DFT results

Compound; Space group; System; Theory; Remark; Result; experimental value
CrO24P6V5; P1, triclinic; -; r²SCAN+U; -; "shear elastic modulus 51.9 GPa; tensile modulus 141 GPa; Poisson ratio 0.35; D_calc 3.42 g/cm³; hydrostatic bulk modulus 160 GPa; universal elastic anisotropy index 1.0"; -
F5Fe3O; Pmn2_1, orthorhombic; -; r²SCAN+U; -; "band gap pressure coefficient -5.7 meV/GPa; calculated change in band gap per unit volumetric strain 0.71 eV; calculated aV (lowest direct gap) 0.71 eV; logarithmic volume derivative of the magnetic moment 0.10; hydrostatic bulk modulus 123 GPa"; -
IrSc3Zn2; Cmmm, orthorhombic; -; r2SCAN; -; "ε″ (interband, 0.5 eV) 49; ε″ (interband, 0.75 eV) 33; ε″ (interband, 1 eV) 23; ε″ (interband, 1.25 eV) 22; ε″ (interband, 1.5 eV) 19; ε″ (interband, 2 eV) 16"; -
Ba2In3Zn; Cm, monoclinic; -; r2SCAN; -; "electron-phonon coupling parameter λep 0.44; proportion of the total e-ph coupling strength λ carried by the three lowest-lying branches 27 %; superconducting transition temperature 0.32 K; Tc (anisotropic) 0.33 K; superconducting transition temperature from the McMillan formula 0.36 K; superconducting transition temperature from the Allen–Dynes formula 0.37 K"; -
In4S4Se; Cm, monoclinic; -; HSE06; -; "calculated smallest direct gap 1.75 eV; bandgap calculated with spin–orbit coupling (SOC) 1.18 eV"; -
Ag2SiP2; I-42d; holes; HSE06+SOC; -; "900 K Seebeck coefficient when doped to 1e+18 carriers per cubic centimeter 274 μV K⁻¹; 900 K Seebeck coefficient when doped to 1e+19 carriers per cubic centimeter 305 μV K⁻¹; 900 K Seebeck coefficient when doped to 1e+20 carriers per cubic centimeter 158 μV K⁻¹; 900 K Seebeck coefficient when doped to 1e+21 carriers per cubic centimeter 105 μV K⁻¹"; -
BN; F-43m; Mg on B's site next to O on N's site; r2SCAN; -; relative energy of the most stable configuration found at 2.99 Å separation (q = 0, closest pair set to zero) 1.22 eV; -
ordered Hf0.25Zr0.75Br2; R3m, rhombohedral; in the HfZr3Cl8 lattice; SevenNet-0+D3(BJ) (machine-learned potential); -; lowest optical phonon frequency at Γ (imaginary shown as negative) 57.65 cm-1; -
Na2O9P2SrV; Pnma, orthorhombic; -; r²SCAN+U; -; "B/G ratio 1.77; longitudinal wave velocity 6.56 km/s; vt 3.72 km/s; vm 4.14 km/s; θ_Debye 538 K; minimum lattice thermal conductivity 1.5 W/(m K)"; -
Mg2NbPd3; P4/mmm, tetragonal; -; r²SCAN+SOC; -; formation energy per atom -0.55 eV atom⁻¹; -
LaNiPtSn; R3m, rhombohedral; -; PET-OMat-S (machine-learned potential); without LO-TO splitting; highest Γ-point phonon frequency 195 cm-1; -
Nb2NiPt; Pmm2, orthorhombic; superlattice, 1/1 stacking; PET-OMat-S (machine-learned potential); -; bulk modulus 205 GPa; -
orthorhombic KNbO3; -; -; r2SCAN; -; "lowest optical phonon frequency at Γ (imaginary shown as negative) -41.45 cm-1; ε∞ (isotropic average) 4.896; long-wavelength index of refraction (isotropic average) 2.213"; electronic permittivity 4.5 (single crystal, at 1060 nm, square of refractive index at 1.06 um), refractive index 2.3
PuOsB2; Pnma; -; r2SCAN; -; "44 component of the elastic stiffness tensor in Voigt notation 163 GPa; 55 component of the elastic stiffness tensor in Voigt notation 125 GPa; 66 component of the elastic stiffness tensor in Voigt notation 134 GPa"; -
Ge3N2Y7; Cmmm, orthorhombic; -; r2SCAN; -; atomic volume 21.5 Å³/atom; -
spinel Cr2S4Zn; -; -; BEEF-vdW; -; formation energy per atom -0.82 eV atom⁻¹; -